Calculated properties

AgPdAl₂O₄ (space group R-3m, #166) by r2SCAN, from the optical spectrum -> plasma energy of the free electrons 2.78 eV
WC-type TaAs by r2SCAN, from the optical spectrum -> plasma energy of the free electrons 1.92 eV
MgCuGa₂ (space group P4₂/mnm, #136) by r2SCAN, from the optical spectrum -> plasma energy of the free electrons 6.21 eV
FeB-type ZrGe by r2SCAN+rVV10, from the optical spectrum -> plasma energy of the free electrons 2.51 eV
Mn₃Al₅ (space group P4/mmm, #123) by r2SCAN, from the optical spectrum -> plasma energy of the free electrons 3.62 eV
B2 FeCo (space group Pm-3m) by r2SCAN+rVV10, from the optical spectrum -> plasma energy of the free electrons 7.15 eV
PdCu5Al2 (space group P4/mmm) by r2SCAN, from the optical spectrum -> plasma energy of the free electrons 6.94 eV